When Pd₂GeO₆ in C2/m is calculated with r²SCAN+rVV10, the r.m.s. amplitude of vibration of palladium parallel to the a axis at 298 K is 0.073 Å, the b-axis RMS displacement of Pd at 298 K is 0.049 Å, the r.m.s. amplitude of thermal vibration of Pd along the c-axis at T = 298 K is 0.078 Å, the r.m.s. amplitude of vibration of germanium parallel to the a axis at 298 K is 0.078 Å, the b-axis RMS displacement of Ge at 298 K is 0.054 Å and the r.m.s. amplitude of thermal vibration of Ge along the c-axis at T = 298 K is 0.088 Å.
We ran DFT-r2SCAN on the (101) facet of stannite-type CuZn₂GaS₄ (top layer a half-occupied layer of Cu, then S) and found that its surface formation energy is 0.65 J/m^2.
We ran DFT-r2SCAN on CaCu2ZnAl in Imm2 and found that its absorptive part of the interband relative permittivity at 3 eV is 5.0 and its absorptive part of the interband relative permittivity at 5 eV is 4.7.
We ran DFT-r2SCAN on PbHgTc2O8 in R-3m and found that its Bader volume averaged over Pb sites is 21.6 Å3, its Bader volume averaged over Hg sites is 41.6 Å3, its Bader volume averaged over Tc sites is 11.1 Å3 and its Bader volume averaged over O sites is 17.7 Å3.
We ran DFT-r2SCAN on Li₂In(HPO₄)(PO₄) in P2₁ and found that its indium electric field gradient (Vzz) is 4.57 ×10²¹ V/m², its (Vxx − Vyy)/Vzz at the In site is 0.78, its magnitude of CQ(In) is 85.3 MHz, its highest In NQR frequency is 13.5 MHz, its hydrogen electric field gradient (Vzz) is 1.73 ×10²¹ V/m² and its (Vxx − Vyy)/Vzz at the H site is 0.17.
We ran DFT-r2SCAN on YAuGa in Imm2 and found that its ρ × λ (worst axis) is 26.9 ×10⁻¹⁶ Ω m².
When La2Ni2Pd5In in P4/mbm is calculated with DFT-r2SCAN, the absorptive part of the interband relative permittivity at 0.5 eV is 81, the absorptive part of the interband relative permittivity at 0.75 eV is 43, the absorptive part of the interband relative permittivity at 1 eV is 35, the absorptive part of the interband relative permittivity at 1.25 eV is 28, the absorptive part of the interband relative permittivity at 1.5 eV is 27 and the absorptive part of the interband relative permittivity at 2 eV is 22.
We ran DFT-PBEsol on the (010) surface of Tl5BiTe4 in C2/m (9.0 Å film) and found that its surface ionization energy is 4.30 eV.